Calculated properties

We ran DFT-r2SCAN on SrAg4Al9 (I4/mcm) and found that its ⟨V<sub>Bader</sub>⟩(Sr) is 20.6 Å^3, its ⟨V<sub>Bader</sub>⟩(Ag) is 25.6 Å^3 and its ⟨V<sub>Bader</sub>⟩(Al) is 15.1 Å^3. We ran DFT-r2SCAN on TaBiO<sub>4</sub> (Pnc2) and found that its ⟨V<sub>Bader</sub>⟩(Bi) is 17.7 Å^3, its ⟨V<sub>Bader</sub>⟩(Ta) is 9.6 Å^3 and its ⟨V<sub>Bader</sub>⟩(O) is 13.7 Å^3. We ran DFT-r2SCAN on IrCaF<sub>6</sub> (R-3) and found that its ⟨V<sub>Bader</sub>⟩(Ca) is 12.1 Å^3, its ⟨V<sub>Bader</sub>⟩(Ir) is 12.1 Å^3 and its ⟨V<sub>Bader</sub>⟩(F) is 15.8 Å^3. When InMgSc<sub>2</sub> (Pmmm) is calculated with DFT-r2SCAN, the ⟨V<sub>Bader</sub>⟩(Sc) is 15.9 Å^3, the ⟨V<sub>Bader</sub>⟩(Mg) is 20.2 Å^3 and the ⟨V<sub>Bader</sub>⟩(In) is 37.1 Å^3. When Pt<sub>2</sub>IrCr (P4/mmm) is calculated with DFT-r2SCAN, the ⟨V<sub>Bader</sub>⟩(Cr) is 9.2 Å^3, the ⟨V<sub>Bader</sub>⟩(Ir) is 16.1 Å^3 and the ⟨V<sub>Bader</sub>⟩(Pt) is 16.2 Å^3. We ran DFT-r2SCAN on Y2ZnGa2 (P4/mbm) and found that its ⟨V<sub>Bader</sub>⟩(Y) is 17.2 Å^3, its ⟨V<sub>Bader</sub>⟩(Zn) is 23.6 Å^3 and its ⟨V<sub>Bader</sub>⟩(Ga) is 24.8 Å^3. We ran DFT-r2SCAN on CuSc<sub>8</sub>Se<sub>3</sub> (Pm) and found that its ⟨V<sub>Bader</sub>⟩(Sc) is 16.0 Å^3, its ⟨V<sub>Bader</sub>⟩(Cu) is 30.9 Å^3 and its ⟨V<sub>Bader</sub>⟩(Se) is 28.9 Å^3. We ran DFT-r2SCAN on PbNa<sub>2</sub>O<sub>3</sub> (C2/m) and found that its ⟨V<sub>Bader</sub>⟩(Na) is 8.1 Å^3, its ⟨V<sub>Bader</sub>⟩(Pb) is 14.2 Å^3 and its ⟨V<sub>Bader</sub>⟩(O) is 15.9 Å^3.